DFT results

DFT (r2SCAN) gives Pb2AlNbO6 (Fm-3m) a hole effective mass (harmonic mean over directions) of 0.454 m_e.